Simulation summary

## TiFeAsO<sub>6</sub> (space group P-31c, #163)
r²SCAN+U results
shear modulus: 102 GPa
Young's modulus: 261 GPa
Poisson ratio: 0.28
density: 5.05 g/cm³
hydrostatic bulk modulus: 196 GPa
universal anisotropy index: 0.11